Calculated properties

Calculations on CaZnAsH (P3m1) with DFT-r2SCAN yield a maximum thickness-extensional electromechanical coupling coefficient k_t² of 8.5 %, a maximum longitudinal piezoelectric strain coefficient d of 16.1 pC/N, a maximum longitudinal piezoelectric constant e_33 of 1.09 C/m², a maximum effective transverse piezoelectric coefficient e31,f of 0.76 C/m², a highest longitudinal piezoelectric g coefficient of 84.5 mV m/N and a (e31,f²/ε)_max of 3.6 GPa.